With r2SCAN with HSE06 band edges, we obtain for an interstitial Cu atom in hexagonal yttrium(III) fluoride (YF3) (P6_3/m) (in the growth that favours it most) (remark: further charges may be stable) a defect formation energy E^f for a mid-gap Fermi level of 1.53 eV.

With r2SCAN+rVV10 with HSE06 band edges, we obtain for Hg vacancy in Hg2GeO4 (Fddd) (in equilibrium with the phases into which the crystal would decompose) (remark: further charges may be stable) a defect formation energy E^f for a mid-gap Fermi level of 3.97 eV.

With r2SCAN with HSE06 band edges, we obtain for a Sr self-interstitial in orthorhombic Sr2ZnO3 (Pnma) (in the growth that favours it most) (remark: further charges may be stable) a defect formation energy E^f for a mid-gap Fermi level of 4.25 eV.

With r2SCAN with HSE06 band edges, we obtain for an Au self-interstitial in monoclinic AuInS (P2_1/c) (in the growth that favours it most) (remark: further charges may be stable) a defect formation energy E^f for a mid-gap Fermi level of 1.05 eV.

With r2SCAN+rVV10 with HSE06 band edges, we obtain for Li on Mg's site in Er2MgSe4 (Fd-3m) (in the growth that favours it most) (remark: further charges may be stable) a defect formation energy E^f for a mid-gap Fermi level of 0.26 eV.

With r2SCAN with HSE06 band edges, we obtain for an interstitial H atom in monoclinic Na2PdP2O7 (C2/c) (in the growth that favours it most) a defect formation energy E^f for a mid-gap Fermi level of 1.41 eV.

With r2SCAN with HSE06 band edges, we obtain for a substitutional K impurity at the Ba site in orthorhombic BaGeOF4 (Pbcm) (in the growth that favours it most) (remark: further charges may be stable) a defect formation energy E^f for a mid-gap Fermi level of 0.10 eV.

With r2SCAN with HSE06 band edges, we obtain for a substitutional Cu impurity at the Mg site in anti-bixbyite trimagnesium diphosphide (in the growth that favours it most) a defect formation energy E^f for a mid-gap Fermi level of 1.23 eV.

Calculations on a Se self-interstitial in orthorhombic ordered CdTe0.25Se0.75 (Pmm2) (in the growth that favours it most) with r2SCAN+rVV10 with HSE06 band edges (remark: further charges may be stable) yield a defect formation energy E^f for a mid-gap Fermi level of 1.94 eV.

Calculations on Ba vacancy in Ba4Sn3O10 (I4/mmm) (site 4e at 0 0 0.3, in the growth that favours it most) with r2SCAN with HSE06 band edges (remark: further charges may be stable) yield a defect formation energy E^f for a mid-gap Fermi level of 3.01 eV.

Calculations on interstitial Li in Li4WO5 (P-1) (in the growth that favours it most) with r2SCAN with HSE06 band edges (remark: further charges may be stable) yield a defect formation energy E^f for a mid-gap Fermi level of -0.50 eV.

Calculations on interstitial Zn in MgZn3Se4 (I-42m) (in the growth that favours it most) with r2SCAN with HSE06 band edges (remark: further charges may be stable) yield a defect formation energy E^f for a mid-gap Fermi level of 1.49 eV.

Calculations on a substitutional Cr impurity at the Mg site in tetragonal Mg2ZnN2 (I4/mmm) (in equilibrium with the phases into which the crystal would decompose) with r2SCAN with HSE06 band edges (remark: further charges may be stable) yield a defect formation energy E^f for a mid-gap Fermi level of 1.02 eV.

With r2SCAN with HSE06 band edges, we obtain for an In self-interstitial in monoclinic YIn3S6 (P2_1/m) (in the growth that favours it most) (remark: further charges may be stable) a defect formation energy E^f for a mid-gap Fermi level of 0.29 eV.

With r2SCAN with HSE06 band edges, we obtain for a substitutional Ge impurity at the Ta site in B-ditantalum pentoxide (in the growth that favours it most) a defect formation energy E^f for a mid-gap Fermi level of 1.03 eV.

With r2SCAN with HSE06 band edges, we obtain for an interstitial H atom in schafarzikite-type MgSb2O4 (in the growth that favours it most) a defect formation energy E^f for a mid-gap Fermi level of 0.74 eV.